| crystal | space group | theory | energy above the ground-state hull [meV per atom] | atomisation energy per atom [eV/atom] | electronic DOS g(EF) [per eV per atom] | Sommerfeld parameter γ from the bare DOS at EF [mJ/(mol K²)] | mass density [g cm⁻³] |
|---|---|---|---|---|---|---|---|
| Ti3Nb2Rh2 | I4/mmm | r2SCAN | 29 | 5.90 | 0.73 | 12.11 | 8.00 |
| CaNi2SiP | I4mm | r2SCAN | 25 | 4.70 | 0.57 | 6.70 | 4.94 |
| Ca3Ni2Ge2 | Pbcm | r2SCAN | 2 | 3.90 | 0.36 | 5.95 | 4.46 |
| ScMn2Ge2 | I4/mmm, #139 | r2SCAN | 40 | 4.09 | 0.68 | 7.95 | 6.00 |